Computed values

orthorhombic CsRbC2N2 (Pmm2)
functional: GGA-PBEsol
remark: doubtful: the cell and its end members may not have kept one structure
energy of mixing from RbCN and CsCN in the Pmmn structure: 8.013 meV/atom